Computed values

1. amorphous Y2O3, interstitial Ni, mean over sites: HSE06 (remark: this method missed its lab check; a learned potential made the glass) vertical CTL (+3 → +2) vs. VBM 2.16 eV, vertical trap depth below the conduction band edge for q = +3 → +2 3.01 eV, vertical CTL (+2 → +1) vs. VBM 4.23 eV, vertical trap depth below the conduction band edge for q = +2 → +1 0.95 eV, vertical CTL (+1 → +2) vs. VBM 1.24 eV, vertical trap depth below the conduction band edge for q = +1 → +2 3.94 eV